HSE06+D3 gives BCl3 (boron trichloride) (#176) (under an applied pressure of 8 GPa) a calculated energy band gap of 5.26 eV.
r2SCAN gives Al9Fe3Mg (#12) a calculated energy band gap of 0.00 eV.